Calculated properties

[r2SCAN+rVV10] In (101)–MgTiO₃ (0001) interface (remark: this method failed a lab check: a work of adhesion's change between two substrates): reversible work per unit area to separate the interface into two free surfaces = 0.65 J/m2, W_adh (upper limit 2 × metal surface energy) = 0.65 J/m2, contact angle θ = 75 deg
[r2SCAN+rVV10] Nb₅N₆ (101̄0) [P6₃/mcm] with a ScSe (100) [Fm3̄m] overlayer: work per unit area to separate the interface into two free surfaces = 3.24 J/m2, closest atomic contact across the interface = 2.21 Å, work function of ScSe minus that of Nb₅N₆ = 0.0590 eV
[r2SCAN+rVV10] AlAs (100) [F4̄3m] with an AgBr (100) [Fm3̄m] overlayer: work per unit area to separate the interface into two free surfaces = 0.992 J/m2, closest atomic contact across the interface = 2.59 Å, interfacial dipole shift = -1.38 eV
[r2SCAN+rVV10] MoSi₂ (110) [I4/mmm] with a Ta₅N₆ (0001) [P6₃/mcm] overlayer: work per unit area to separate the interface into two free surfaces = 2.63 J/m2, closest atomic contact across the interface = 2.59 Å, work function of Ta₅N₆ minus that of MoSi₂ = -0.21 eV